Simulation summary

1. orthorhombic Os₂Si₃ (osmium sesquisilicide) [Pbcn, No. 60]: r2SCAN energy above hull 0.0 meV/atom, cohesive energy 6.50 eV/atom, density 11.01 g/cm³, formation energy with spin-orbit coupling -0.420 eV/atom [experiment: density = 11.15 g/cm³ (orthorhombic Ru2Ge3 type, X-ray density), formation enthalpy = -49.5 kcal/mol (298 K)]
2. KHg(OCN)3 [Pnma]: r2SCAN energy above hull 191 meV/atom, cohesive energy 4.91 eV/atom, density 3.38 g/cm³, formation energy with spin-orbit coupling -0.629 eV/atom
3. MnFeI4 [P-42c]: r²SCAN+U+rVV10 energy above hull 54 meV/atom, density 4.51 g/cm³, formation energy with spin-orbit coupling -0.568 eV/atom
4. monoclinic C₄H₆MnN₆O₃ [P2₁/c, No. 14]: r²SCAN+rVV10 energy above hull 230 meV/atom, cohesive energy 4.67 eV/atom, density 1.85 g/cm³
5. tetragonal Cs₂Mg₂InCl₇ [I4/mmm, No. 139]: r²SCAN+rVV10 energy above hull 42 meV/atom, cohesive energy 3.51 eV/atom, density 3.37 g/cm³
6. monoclinic Li₃Y₂AcS₆ [C2/m, No. 12]: r2SCAN energy above hull 53 meV/atom, cohesive energy 4.94 eV/atom, density 3.85 g/cm³, formation energy with spin-orbit coupling -2.083 eV/atom
7. triclinic KHg₂Br₄ [P1, No. 1]: r²SCAN+rVV10 energy above hull 46 meV/atom, cohesive energy 2.10 eV/atom, density 5.45 g/cm³, formation energy with spin-orbit coupling -0.903 eV/atom
8. PaOTeBr [R3m]: r²SCAN+rVV10 energy above hull 11 meV/atom, cohesive energy 5.65 eV/atom, density 7.67 g/cm³, formation energy with spin-orbit coupling -2.245 eV/atom
9. AgPuSe2 [P-421m]: r²SCAN+rVV10 energy above hull 14 meV/atom, cohesive energy 4.31 eV/atom, density 8.32 g/cm³, formation energy with spin-orbit coupling -1.211 eV/atom
10. monoclinic C₁₀H₁₄N₄O₂ [Cc, No. 9]: r²SCAN+rVV10 energy above hull 237 meV/atom, cohesive energy 4.64 eV/atom, density 1.48 g/cm³
11. rhombohedral LiTl₃Zr₃S₈ [R3̄m, No. 166]: r2SCAN energy above hull 45 meV/atom, cohesive energy 4.60 eV/atom, density 5.22 g/cm³, formation energy with spin-orbit coupling -1.337 eV/atom
12. CdSn2Cl6 [C2/m]: r²SCAN+rVV10 energy above hull 3 meV/atom, cohesive energy 3.08 eV/atom, density 4.13 g/cm³, formation energy with spin-orbit coupling -1.277 eV/atom